First-principles data

compound  case  method  complex binding energy (positive means attraction) for C_O^+1 + Ca_Zr^-2 ⇌ (C_O-Ca_Zr)^-1 [eV]  complex binding energy (positive means attraction) for C_O^0 + Ca_Zr^-2 ⇌ (C_O-Ca_Zr)^-2 [eV]  complex binding energy (positive means attraction) for C_O^-2 + Ca_Zr^-2 ⇌ (C_O-Ca_Zr)^-4 [eV]
monoclinic O2Zr  Ca-on-Zr substitution next to a C-on-O substitution (CaZr–CO)  HSE06 hybrid DFT  0.86  0.23  -1.39